DFT results

Formula	Space group	Case	Theory	Result
orthorhombic LaY7Sc2	No. 71	-	DFT (r2SCAN)	shortest Y–Sc bond length 3.17 Å; shortest La–Y bond length 3.39 Å; NN Y–Y separation 3.51 Å
rhombohedral CsSmS2	No. 166	T = 300 K	r2SCAN+rVV10	median heat-carrier MFP 24 nm; median speed of heat-carrying phonons 1.9 km/s; median phonon lifetime (heat-carrying modes) 13 ps
monoclinic CrWN2	No. 8	Ti atom occupying a W lattice site (TiW), 1 out of 8	DFT (r2SCAN)	density of states within about 0.4 eV of the Fermi energy 0.325 states/eV per atom; total magnetization of the cell 0.085 μB; max. atomic spin moment ms 2.872 μB
tetragonal V2NiRh5	No. 139	-	DFT (r2SCAN)	g(EF) 0.59 per eV per atom